Simulation summary

- CuScTe2 [C2/m]: r2SCAN+rVV10 electron effective mass along a direction 11° from [001] 0.43 m_0, b-axis electron effective mass 0.84 m_0, effective mass of conduction electrons along a direction inclined 11° to the reciprocal lattice vector a* 1.4 m_0
- Ba2Mg(BO3)2 [R-3m], at 600 K: r2SCAN size of cubic forces relative to harmonic forces in per cent for classical thermal motion 20, four-phonon share of heat-carrying phonon scattering in per cent 32, wave-like tunneling share of κ_L in percent 30
- Sc-Rh-Zn compound ScRh5Zn4 [No. 123]: r2SCAN shear modulus 78.2 GPa, elastic modulus 206 GPa, Poisson's ratio ν 0.31, ρ_calc 9.81 g/cc, bulk modulus 183 GPa, universal elastic anisotropy (A_U) 0.31
- ZrS (zirconium sulfide) [No. 186]: LDA calculated band gap 0.00 eV [lab value: ZrS (NaCl type, Fm-3m): band gap = 0 eV (a metal, no gap)]
- Ba2TmInSe5 (barium thulium indium selenide) [No. 36], (100) face, terminated by a half-occupied layer of Ba2TmInSe5 over Ba2TmInSe5: r2SCAN+rVV10 shift of the outer Ba atoms toward the vacuum, relative to the slab midplane -0.11 Å, shift of the outer Tm atoms toward the vacuum, relative to the slab midplane -0.59 Å, shift of the outer In atoms toward the vacuum, relative to the slab midplane -0.28 Å
- Sc3Te4 (scandium telluride) [No. 160]: rev-vdW-DF2 calculated band gap 0.00 eV
- Mg3B7O13F [No. 161]: HSE06 calculated minimum direct band gap 7.06 eV, calculated band-gap energy (incl. SOC) 7.06 eV
- Ti-Cu-Zn compound TiCu3Zn [No. 63], (001) face: r2SCAN E_surf 1.74 J m-2
- MgCd2ZnTe4 (magnesium cadmium zinc telluride) [No. 160]: SevenNet-0 (machine-learned potential) lowest Γ-point phonon frequency excluding acoustic modes (imaginary reported as negative) 24.58 cm⁻¹
- LaSn3(110) (Pm-3m)/CdGeAs2(110) (I-42d): r2SCAN+rVV10 with HSE06 band edges (remark: this method failed a lab check: a barrier's change between two metals on one substrate) electron Schottky barrier 0.12 eV, hole Schottky barrier 0.33 eV
- GeSi5C5Sn [No. 156]: r2SCAN lowest Γ-point phonon frequency excluding acoustic modes (imaginary reported as negative) 77.55 cm⁻¹
- La4O [Pm-3m], -2.4% biaxial strain in the (110) plane, other dimensions held: HSE06 lowest Γ-point phonon frequency excluding acoustic modes (imaginary reported as negative) 68.55 cm⁻¹
- Zr3Al4C6 [R-3m]: r2SCAN single-axis rms displacement u_rms (Zr, 298 K) 0.051 Å, single-axis rms displacement u_rms (Al, 298 K) 0.062 Å, single-axis rms displacement u_rms (C, 298 K) 0.061 Å
- Ni-Pt-Cu compound Ni9Pt2Cu [No. 123]: r2SCAN magnetic moment 0.62 μB per atom
- TiC(100) (Fm-3m)/Y2MoO6(110) (C2/c) interface: r2SCAN+rVV10 minimum interfacial distance 1.88 Å, interface dipole Δ -1.29 eV
- Mg5InSi [P4/mmm]: HSE06 (remark: doubtful: it includes the strain energy of another functional's geometry) ΔE_f -0.04 eV/atom
- ZnSeO4 [No. 82]: r2SCAN energy above the convex hull 27 meV per atom, E_coh per atom 3.57 eV/atom, ρ_calc 3.45 g/cc
- K3Sc3HfTe8 (potassium scandium hafnium telluride) [No. 166]: r2SCAN+rVV10 energy above the convex hull 6 meV per atom, E_coh per atom 4.19 eV/atom, ρ_calc 4.81 g/cc, formation energy per atom including spin-orbit coupling -1.370 eV/atom
- amorphous silicon zirconium oxynitride (Si0.9Zr0.1O1.455N0.364): r2SCAN+rVV10 (remark: a learned potential made the glass) κ_min (Cahill-Pohl, 300 K) 1.1 W m⁻¹ K⁻¹, Cahill-Pohl minimum thermal conductivity at high temperature 1.4 W m⁻¹ K⁻¹, longitudinal acoustic velocity 6.42 km/s, transverse sound velocity 3.75 km/s
- Ba2Al3Si (barium aluminum silicide) [No. 187]: HISS+SOC atomic volume 29.4 Å³/atom
- SrGa2H6 (strontium gallium hydride) [No. 160], lattice fixed to that of RaGa2H6: HSE06+D3(BJ) lowest Γ-point phonon frequency excluding acoustic modes (imaginary reported as negative) -479.0 cm⁻¹
- AgBeF3 (silver beryllium fluoride) [No. 15]: r2SCAN energy above the convex hull 9 meV per atom, E_coh per atom 4.43 eV/atom, ρ_calc 4.69 g/cc
- RbKTl2BrCl3 [Pm]: LDA ΔE_f -1.54 eV/atom
- PdTa4S8 (palladium tantalum sulfide) [No. 194]: r2SCAN number of electrons in occupied 4d states per Pd atom 8.9, band center ε_4d − E_F of occupied Pd states -3.17 eV, number of electrons in occupied 5d states per Ta atom 3.9, number of electrons in occupied 3p states per S atom 4.4, band center ε_3p − E_F of occupied S states -3.96 eV